DFT results

r2SCAN meta-GGA gives AlF3 (P4/nmm) (at 300 K) a frequency at which the normalised accumulated lattice thermal conductivity reaches 50% of 100 cm-1 and a frequency at which the normalised accumulated lattice thermal conductivity reaches 90% of 419 cm-1.
r2SCAN+U predicts that BaNi(SeO4)2 (R-3) (temperature: 600 K) has a frequency at which the normalised accumulated lattice thermal conductivity reaches 50% of 53 cm-1 and a frequency at which the normalised accumulated lattice thermal conductivity reaches 90% of 179 cm-1.
r2SCAN meta-GGA predicts that MgIrTaO6 (magnesium iridium tantalum oxide) (P4_2nm) (temperature: 300 K) has a frequency at which the normalised accumulated lattice thermal conductivity reaches 50% of 60 cm-1 and a frequency at which the normalised accumulated lattice thermal conductivity reaches 90% of 160 cm-1.
r2SCAN+rVV10 predicts that Ba6Te3SeS2 (C2/m) (temperature: 300 K) has a frequency at which the normalised accumulated lattice thermal conductivity reaches 50% of 38 cm-1 and a frequency at which the normalised accumulated lattice thermal conductivity reaches 90% of 81 cm-1.
r2SCAN+U predicts that MgNiCo3O8 (magnesium nickel cobalt oxide) (R-3m) (temperature: 600 K) has a frequency at which the normalised accumulated lattice thermal conductivity reaches 50% of 96 cm-1 and a frequency at which the normalised accumulated lattice thermal conductivity reaches 90% of 264 cm-1.
r2SCAN meta-GGA gives BaSr2MgSi2O8 (P-3m1) (temperature: 300 K) a frequency at which the normalised accumulated lattice thermal conductivity reaches 50% of 97 cm-1 and a frequency at which the normalised accumulated lattice thermal conductivity reaches 90% of 321 cm-1.
r2SCAN meta-GGA predicts that Ti2FePtSb2 (titanium iron platinum antimonide) (I-42d) (temperature: 600 K) has a frequency at which the normalised accumulated lattice thermal conductivity reaches 50% of 57 cm-1 and a frequency at which the normalised accumulated lattice thermal conductivity reaches 90% of 144 cm-1.
r2SCAN meta-GGA predicts that TbCuS2 (terbium copper sulfide) (P2_1/c) (temperature: 300 K) has a frequency at which the normalised accumulated lattice thermal conductivity reaches 50% of 39 cm-1 and a frequency at which the normalised accumulated lattice thermal conductivity reaches 90% of 102 cm-1.
r2SCAN meta-GGA predicts that CuAl2CrTi2S8 (Cm) (at 600 K) has a frequency at which the normalised accumulated lattice thermal conductivity reaches 50% of 52 cm-1 and a frequency at which the normalised accumulated lattice thermal conductivity reaches 90% of 98 cm-1.
r2SCAN meta-GGA gives Sr2InAlO5 (strontium indium aluminum oxide) (Cmc2_1) (temperature: 600 K) a frequency at which the normalised accumulated lattice thermal conductivity reaches 50% of 69 cm-1 and a frequency at which the normalised accumulated lattice thermal conductivity reaches 90% of 324 cm-1.
r2SCAN+U predicts that CaCrP2O7 (P-1) (at 600 K) has a frequency at which the normalised accumulated lattice thermal conductivity reaches 50% of 85 cm-1 and a frequency at which the normalised accumulated lattice thermal conductivity reaches 90% of 520 cm-1.
r2SCAN meta-GGA predicts that Li4WO5 (lithium tungsten oxide) (P-1) (temperature: 300 K) has a frequency at which the normalised accumulated lattice thermal conductivity reaches 50% of 57 cm-1 and a frequency at which the normalised accumulated lattice thermal conductivity reaches 90% of 321 cm-1.